Crystal, Space group, Method, Result
Ba₃B₁₉O₇, "C2, #5", DFT-r2SCAN, unit cell volume (Z = 4) 1161 Å³
BiAsTe₃, "P2₁/m, #11", BLYP+D3, unit cell volume (10 atoms) 352.0 Å³; volume per atom 35.20 Å³
CaBe2P2, P-3m1, DFT-r2SCAN, unit cell volume 80.10 Å³; number of formula units Z 1
Sc2Pt2Al, P4/mbm, DFT-r2SCAN, unit cell volume (10 atoms) 182.4 Å³
Ca2GaSbO6, C2/m, DFT-PBEsol, unit cell volume (20 atoms) 230.5 Å³
KTbTeSe, "R3m, #160", r2SCAN+rVV10, "unit cell volume (hexagonal axes, 12 atoms) 380.4 Å³"
Au₇Sn, "Fm3̄m, #225", HSE12s, unit cell volume (32 atoms) 583.2 Å³
CuPt-ordered InAlP2, R3m, DFT-PBEsol, unit cell volume (hexagonal axes) 273.7 Å³; number of atoms in the cell 12